First-principles data

SevenNet-l3i5 (machine-learned potential) run on La2InGa3Al4 (Amm2, #38) finished: volume of the conventional unit cell = 432.0 Å³, number of formula units Z = 2
r2SCAN meta-GGA run on MgGa2SnN4 (I-42m, #121) finished: volume of the unit cell = 201.4 Å³, number of atoms in the cell = 16
PET-OMAD-S (machine-learned potential) run on TaMo3CN (Imm2) finished: conventional cell volume = 147.8 Å³, number of atoms in the cell = 12
DFT (PBEsol) run on Ag2Mg4Ga2Se3S5 (P1, #1) finished: unit cell volume = 368.2 Å³, number of formula units Z = 1